Calculated properties

With band alignment in G0W0 (on r2SCAN's bands), we obtain for a (101)-oriented surface of S4SnZn2 [I-42m] a surface ionisation energy by G0W0 of 7.60 eV and a surface electron affinity by G0W0 of 4.42 eV. With band alignment in G0W0 (on r2SCAN's bands), we obtain for a (011)-oriented surface of BaIn2S2Te2 [Cccm] a surface ionisation energy by G0W0 of 6.87 eV and a surface electron affinity by G0W0 of 3.87 eV. With band alignment in G0W0 (on r2SCAN's bands), we obtain for a (001)-oriented surface of Se3Sn [P21/m] (remark: from the mean of two faces 0.5 eV apart; the crystal distorts in a learned potential) a surface ionisation energy by G0W0 of 5.12 eV, a surface electron affinity by G0W0 of 4.76 eV, a margin for making hydrogen at pH 7 by G0W0 of -0.73 eV, a margin for making oxygen at pH 7 by G0W0 of -0.14 eV and a limiting margin for splitting neutral water by G0W0 at the most stable face of -0.73 eV. With G0W0 from r2SCAN, with the vacuum from r2SCAN, we obtain for the (20-1) surface of SbB3O6 [C2] a surface ionisation energy by G0W0 of 9.37 eV and a surface electron affinity by G0W0 of 2.82 eV.